Simulation summary

* RhPTe in Pbca, at a temperature of 300 K: r2SCAN phononic part of the thermal conductivity 20 W/m·K, isotopically pure lattice thermal conductivity 21 W/m·K, lattice thermal conductivity at a grain size of 100 nm 9.2 W/m·K, thermal diffusivity of the lattice 10 mm²/s, volumetric specific heat at constant volume 1.96 MJ/(m³ K), C_v-weighted anharmonic phonon linewidth as % of frequency 0.28